Compound	Symmetry	System	Theory	Mean tensile surface stress (τ$_{11}$ + τ$_{22}$)/2 [N/m]
Ba4RhO6	R-3c	(02-21) surface, ending in half a plane of Ba2Rh over O	r2SCAN	0.8